Computed values

Crystal  Symmetry  System  Functional  Heat of solution of As [eV]  Heat of solution of As at saturation [eV]  Change of volume by one atom of As [Å³]  Binding energy of As with a vacancy [eV]
W3Mo  Fm-3m  dilute As solute  r2SCAN  1.19  1.88  -1.5  0.67